r²SCAN predicts that Mg3HgAl4Se10 in C2, #5 has a volume of the unit cell of 936.4 Å³ and a number of formula units Z of 2.